First-principles data

Within MS2, Cs₂RbIrO₆ in Fm-3m (remark: doubtful: it includes the strain energy of another functional's geometry) is found to have a formation energy of -1.00 eV/atom.

Within r²SCAN, TiNiCu2 in F-43m is found to have an average DOS within approximately ±0.2 eV of the Fermi level of 0.784 states/eV per atom, an average Fermi velocity of 3.538 10⁵ m/s, a G_H of 38.09 GPa, an isotropic Young's modulus in the Voigt–Reuss–Hill (VRH) scheme of 106.5 GPa, a total energy with respect to the P4/nmm structure of 31.30 meV atom⁻¹ and a ν_VRH of 0.397.

MgV3(P2O7)2 in P21/c was studied in r²SCAN+U shifted to the HSE06 gap, where its direct absorption edge (α = 1 μm⁻¹) equals 4.39 eV, its calculated absorption threshold measured from the band-gap energy equals 0.79 eV, its direct absorption edge (α = 10 μm⁻¹) equals 5.04 eV, its α at 589 nm (direct transitions only) equals 0.00 per μm and its η_max of an ideal 0.5 μm thick solar cell (direct transitions only) equals 0.0 %.

Within r²SCAN, SrRuAgP in P4/nmm is found to have an interband contribution to ε_2 at 3 eV of 7.6 and an interband contribution to ε_2 at 5 eV of 5.2.